Within r²SCAN + SOC, magnesium monoxide (MgO) (space group P4_2/mnm, #136) is found to have a spin-orbit-induced spin splitting in the valence band of 0.00 meV, a linear spin-splitting coefficient for holes of 0.00 eV Å, a SOC-induced conduction-band spin splitting of 0.00 meV and a spin-splitting parameter α of the conduction band of 0.00 eV Å.

Within PET-OMat-S (machine-learned potential), MgSiCo2 (space group Fm-3m) is found to have a bulk modulus of 163 GPa.

Within r2SCAN, non-crystalline S-Ge-As (21 at.% Ge and 20 at.% As, balance S) (remark: a learned potential made the glass) is found to have a static dielectric constant ε_0 of 7.480.

Sn3BrF5 (space group P2_1/c, #14) was studied in r2SCAN, where its distance between the nearest tin and fluorine atoms equals 2.11 angstrom and its distance between the nearest tin and bromine atoms equals 3.24 angstrom.

The (100) surface of MnFe3B4 (space group Pm) (ending in MnB over FeB) was studied in r2SCAN, where its vacuum work function equals 4.4 eV.

Within r2SCAN, LaGaO2S (space group P4mm, #99) is found to have an energy separation between the two highest valence bands of 0.00 eV.

NbNiAs (space group Pnma, #62) was studied in r2SCAN, where its elastic constant C11 equals 301 GPa, its elastic constant C12 equals 163 GPa, its elastic constant C13 equals 129 GPa, its elastic constant C22 equals 307 GPa, its elastic constant C23 equals 171 GPa and its elastic constant C33 equals 285 GPa.

CuPt2RhO6 (space group Cmmm) was studied in r²SCAN+U, where its size of the spin moment per copper atom with spin-orbit interaction included equals 0.63 Bohr magnetons, its size of the spin moment per rhodium atom with spin-orbit interaction included equals 0.28 Bohr magnetons and its net spin moment with SOC equals 1.39 μB per formula unit.

Within r2SCAN, Zr4PN3 (space group P6_3/mmc, #194) is found to have a PDOS(E_F) of zirconium 4d orbitals per eV per atom of Zr of 0.31, a PDOS(E_F) of phosphorus 3p orbitals per eV per atom of P of 0.084 and a PDOS(E_F) of nitrogen 2p orbitals per eV per atom of N of 0.057.

Within r2SCAN, dirubidium monofluorophosphate (Rb2PO3F) (space group Pnma, #62) is found to have a Frohlich constant for electrons of 4.33, a conduction-band polaron binding energy of 145 meV, a m*_pol (electron) of 1.4 m0, an α_h of 14.0 and an average longitudinal optical (LO) phonon energy of 32 meV.

Interstitial S in CsPrS2 (space group R-3m) was studied in HSE06 (remark: 4f levels left out), where its E(0/2+) - E_VBM equals 0.68 eV, its E_CBM - E(0/2+) equals 2.32 eV, its E(2-/0) - E_VBM equals 2.77 eV and its E_CBM - E(2-/0) equals 0.24 eV.

non-crystalline Se-Sb-Ge (45 at.% Sb and 6 at.% Ge, balance Se) was studied in r²SCAN+rVV10 (remark: a learned potential made the glass; its conductivities tend to be high), where its Cahill-Pohl minimum thermal conductivity at 300 K equals 0.27 W/mK, its Cahill-Pohl lower limit to the thermal conductivity at high T equals 0.27 W/mK, its longitudinal sound velocity equals 2.30 km s⁻¹ and its transverse sound speed c_T equals 1.26 km s⁻¹.

Within PBEsol, an ordered Cs0.5Rb0.5InO(010) slab (space group Cm, #8) (5.3 Å thick layer) (remark: doubtful: the cells may differ in a second way, such as a distortion that only some of them made, so their differences needn't come from the stated change) is found to have a surface formation energy of 0.3 J m-2.

ordered BaGa0.25Al0.75 (space group Pmm2, #25) was studied in r2SCAN, where its principal component of the electric field gradient at the gallium site equals 4.29 ×10²¹ V/m², its Ga-site field-gradient asymmetry parameter equals 0.90, its magnitude of C_Q(Ga) equals 17.7 MHz and its frequency of the uppermost Ga NQR line equals 10.0 MHz.

Within PET-OMat-S (machine-learned potential), TaW2Ru (space group F-43m) is found to have a bulk modulus of 263 GPa.

ZrRuSi (space group P-62m, #189) was studied in r2SCAN, where its percent change in lattice parameter a per 1% change in volume equals 0.31 and its relative change in cell parameter c (%) for a relative volume change of 1% equals 0.38.